Calculated properties

We ran r2SCAN meta-GGA on the (100) surface of La3Co2Si2N3 in I4/mmm, no. 139 (5.7-Å-thick slab) and found that its workfunction is 2.93 eV. We ran HSE06 hybrid DFT on ZrCr5Ga2 in P-4m2 and found that its lowest zone-center optical phonon frequency (negative if imaginary) is 130.1 cm⁻¹. When the (11-22) surface of ordered Zr0.25Ti0.75 in P63/mmc, no. 194 is calculated with r2SCAN meta-GGA, the workfunction is 3.31 eV. When NbCo4Ni in F-43m, no. 216 is calculated with r2SCAN meta-GGA, the Nb magnetic moment is -0.52 μB, the Co magnetic moment is 1.79 μB and the Ni magnetic moment is 0.25 μB. When K3Ag2CoF9 in P-1, no. 2 is calculated with r²SCAN+U, the distance between the nearest cobalt and fluorine atoms is 1.88 Å, the distance between the nearest silver and fluorine atoms is 2.15 Å and the distance between the nearest potassium and fluorine atoms is 2.68 Å. We ran r2SCAN meta-GGA on Ta3VGe2C2 in P3m1, no. 156 and found that its shear modulus G is 108 GPa, its tensile modulus is 276 GPa, its Poisson's ratio is 0.28, its ρ_calc is 11.7 g/cm³, its bulk modulus of elasticity is 214 GPa and its A^U is 1.0. When LuCu2O4 in C2/c, no. 15 is calculated with r2SCAN meta-GGA, the 1D u_rms(Lu) at 0 K is 0.029 Å, the 1D u_rms(Cu) at 0 K is 0.037 Å and the 1D u_rms(O) at 0 K is 0.052 Å. When Ta5Nb6Rh in Cmmm, no. 65 is calculated with r2SCAN meta-GGA, the interband imaginary permittivity ε″ at 3 eV is 16 and the interband imaginary permittivity ε″ at 5 eV is 18.